DFT results

compound & symmetry & system & functional & result \\
\hline
Ba2CoO3 & P-1 & double counting: following, kelvin: 600 & PBEsol+DMFT at 600 K & magnetic-ion contribution to the states at the poorer edge of the DMFT gap (0 if there is no gap or a wide band sets it) 49 % \\
BaSrCa2Te4 & P63/mmc & start: r²SCAN & GW (G0W0@r²SCAN) & calculated band-gap energy 2.99 eV \\
NbCo$_2$Al$_5$ & I4/mmm & - & r2SCAN meta-GGA & calculated density 5.30 g/cm³; energy above the lowest-energy combination of other phases 18 meV per atom; E$_{coh}$ per atom 4.72 eV atom⁻¹; D(E$_F$) 0.11 per eV per atom \\
Ca$_3$Pd$_2$ & R-3 & - & r2SCAN meta-GGA & calculated density 4.28 g/cm³; energy above the lowest-energy combination of other phases -18 meV per atom; E$_{coh}$ per atom 3.51 eV atom⁻¹; D(E$_F$) 0.37 per eV per atom \\